Computed values

With PET-OMat-S (machine-learned potential), we obtain for TaTiCo4Mo2 (P-4m2) a lowest optical phonon at the zone centre (negative if imaginary) of 66.87 cm⁻¹.
Calculations on Ga3PSb2 (P3m1, trigonal) with r2SCAN meta-GGA (remark: metallic, and in good metals electrons carry most of the heat; the lattice part leaves out scattering by electrons, so may be too high) yield a lowest optical phonon at the zone centre (negative if imaginary) of 44.38 cm⁻¹, a mean lattice thermal conductivity at 300 K of 19.27 W/(m K), a lattice thermal conductivity across the c axis at 300 K of 19.84 W/(m K), a lattice thermal conductivity along the c axis at 300 K of 18.15 W/(m K) and a mean lattice thermal conductivity at 300 K with a single isotope of each element of 19.68 W/(m K).
Calculations on AuLi (I4_1/amd, tetragonal) with PET-MAD-S 1.6 (machine-learned potential) yield a lowest optical phonon at the zone centre (negative if imaginary) of 77.62 cm⁻¹.
Calculations on AgAuSn (I4mm) with SevenNet-0 (machine-learned potential) yield a lowest optical phonon at the zone centre (negative if imaginary) of 53.17 cm⁻¹.
Calculations on Pt2Cu3 (R-3m, rhombohedral) (+1.2% biaxial strain parallel to (0001)) with MEAM (force field) yield a lowest optical phonon at the zone centre (negative if imaginary) of 45.76 cm⁻¹.
Calculations on CaTlSCl (R3m, rhombohedral) with DFT-LDA yield a lowest optical phonon at the zone centre (negative if imaginary) of 72.07 cm⁻¹.
Calculations on delafossite YCuO2 (R-3m, rhombohedral) (-1% [11-20] uniaxial strain) with r2SCAN meta-GGA yield a lowest optical phonon at the zone centre (negative if imaginary) of 126.7 cm⁻¹, a mean electronic relative permittivity of 4.641 and a long-wavelength refractive index (mean over directions) of 2.154.
With PET-OMAD-S (machine-learned potential), we obtain for Na3SbS4 (P-43m) a lowest optical phonon at the zone centre (negative if imaginary) of 46.71 cm⁻¹.
With DFT (PBEsol), we obtain for Rb2PdO2 (Cmc21) a lowest optical phonon at the zone centre (negative if imaginary) of 18.66 cm⁻¹.
Calculations on VFeRhPt (Pmmm, orthorhombic) with DFT (PBEsol) (remark: doubtful) yield a lowest optical phonon at the zone centre (negative if imaginary) of 103.9 cm⁻¹.
With PET-OMAD-S (machine-learned potential), we obtain for SrBiAsO6 (P312, trigonal) a lowest optical phonon at the zone centre (negative if imaginary) of 108.7 cm⁻¹.
Calculations on magnesium silicide (Fm-3m, cubic) (-1% biaxial strain parallel to (111)) with r2SCAN meta-GGA yield a lowest optical phonon at the zone centre (negative if imaginary) of 269.5 cm⁻¹.
With HSE06 hybrid DFT, we obtain for MgAl2Ge2 (P-3m1, trigonal) a lowest optical phonon at the zone centre (negative if imaginary) of 90.14 cm⁻¹.
Calculations on SbNO (Cc) (+0.5% biaxial strain in the (001) plane) with r2SCAN meta-GGA yield a lowest optical phonon at the zone centre (negative if imaginary) of 132.7 cm⁻¹, a mean electronic relative permittivity of 3.895 and a long-wavelength refractive index (mean over directions) of 1.974.
Calculations on SrCaHgP2 (Cmc2_1, orthorhombic) with DFT (PBEsol) yield a lowest optical phonon at the zone centre (negative if imaginary) of 55.43 cm⁻¹, a mean lattice thermal conductivity at 300 K of 1.821 W/(m K) and a mean lattice thermal conductivity at 300 K with a single isotope of each element of 1.828 W/(m K).
Calculations on rock salt lead selenide (-0.5% biaxial strain parallel to (110)) with rev-vdW-DF2 yield a lowest optical phonon at the zone centre (negative if imaginary) of 47.19 cm⁻¹.
With EAM (force field), we obtain for CuTa4W5 (P4/mmm, tetragonal) a lowest optical phonon at the zone centre (negative if imaginary) of 49.93 cm⁻¹.
With r2SCAN meta-GGA, we obtain for MgGaAlSeS2Te (P1, triclinic) (+1.6% biaxial strain parallel to (001)) a lowest optical phonon at the zone centre (negative if imaginary) of 75.21 cm⁻¹, a mean electronic relative permittivity of 5.346 and a long-wavelength refractive index (mean over directions) of 2.312.
Calculations on VRh (P2/m, monoclinic) with r2SCAN meta-GGA yield a lowest optical phonon at the zone centre (negative if imaginary) of 120.2 cm⁻¹.
Calculations on GaAl4N2P3 (I-4m2, tetragonal) (-0.8% biaxial strain parallel to (001)) with DFT (PBEsol) yield a lowest optical phonon at the zone centre (negative if imaginary) of 85.80 cm⁻¹.
Calculations on wurtz-stannite Ag2CdSiS4 (strained +1.2% in shear between [010] and [100]) with r2SCAN meta-GGA yield a lowest optical phonon at the zone centre (negative if imaginary) of 31.55 cm⁻¹.
Calculations on CaPdAg4 (F-43m, cubic) (+1% biaxial strain parallel to (111)) with DFT (PBEsol) yield a lowest optical phonon at the zone centre (negative if imaginary) of 34.45 cm⁻¹.
Calculations on Ba2CdTe2F2 (P-4m2, tetragonal) with PBEsol+D3 yield a lowest optical phonon at the zone centre (negative if imaginary) of 46.33 cm⁻¹.
Calculations on NiCuAl2 (P4/mmm) with HSE06 hybrid DFT yield a lowest optical phonon at the zone centre (negative if imaginary) of 95.17 cm⁻¹.
With DFT (PBEsol), we obtain for Ba2Ag2S2Se (C2/m) (+3% biaxial strain in the (001) plane) a lowest optical phonon at the zone centre (negative if imaginary) of 44.12 cm⁻¹.
Calculations on Na2AgBi (Cmcm, orthorhombic) with r2SCAN meta-GGA yield a lowest optical phonon at the zone centre (negative if imaginary) of 42.31 cm⁻¹.
With r2SCAN meta-GGA, we obtain for PdNiO2 (R-3m, rhombohedral) ((0001) biaxial strain, ε∥ = +1%, ε⊥ = 0) a lowest optical phonon at the zone centre (negative if imaginary) of 145.9 cm⁻¹.
Calculations on Sr2SeTe (P4/mmm, tetragonal) with DFT (PBEsol) yield a lowest optical phonon at the zone centre (negative if imaginary) of 53.73 cm⁻¹, a mean lattice thermal conductivity at 300 K of 5.582 W/(m K), a lattice thermal conductivity across the c axis at 300 K of 5.888 W/(m K), a lattice thermal conductivity along the c axis at 300 K of 4.970 W/(m K) and a mean lattice thermal conductivity at 300 K with a single isotope of each element of 5.697 W/(m K).
Calculations on chalcopyrite zinc silicon phosphide (I-42d, tetragonal) (-3% strain along [110], no Poisson relaxation) with DFT (PBEsol) yield a lowest optical phonon at the zone centre (negative if imaginary) of 96.24 cm⁻¹.
Calculations on InGa3As4 (Pmm2, orthorhombic) with GFN1-xTB (tight binding) yield a lowest optical phonon at the zone centre (negative if imaginary) of 37.55 cm⁻¹.
With PET-MAD-S 1.6 (machine-learned potential), we obtain for HfPbGe2O8 (Cmm2, orthorhombic) a lowest optical phonon at the zone centre (negative if imaginary) of 95.82 cm⁻¹, a mean lattice thermal conductivity at 300 K of 10.31 W/(m K) and a mean lattice thermal conductivity at 300 K with a single isotope of each element of 10.40 W/(m K).
With DFT (PBEsol), we obtain for Cd2HgSTe2 (I-4m2, tetragonal) a lowest optical phonon at the zone centre (negative if imaginary) of 22.44 cm⁻¹, a mean lattice thermal conductivity at 300 K of 1.603 W/(m K), a lattice thermal conductivity across the c axis at 300 K of 1.837 W/(m K) and a mean lattice thermal conductivity at 300 K with a single isotope of each element of 1.615 W/(m K).